Q: What does r²SCAN with spin–orbit coupling give for conduction electrons in rhombohedral ordered Ba₀.₅Sr₀.₅SeO₄ (R-3)?
A: The thermoelectric power at 600 K and a carrier density of 1e+18 cm⁻³ is -508 μV K⁻¹, the thermoelectric power at 600 K and a carrier density of 1e+19 cm⁻³ is -312 μV K⁻¹ and the thermoelectric power at 600 K and a carrier density of 1e+20 cm⁻³ is -135 μV K⁻¹.

Q: What does r²SCAN+rVV10 give for monoclinic Rb₅GaCl₆ (C2/m)?
A: The average QTAIM atomic volume of Rb is 28.5 Å3, the average QTAIM atomic volume of Ga is 26.5 Å3 and the average QTAIM atomic volume of Cl is 38.3 Å3.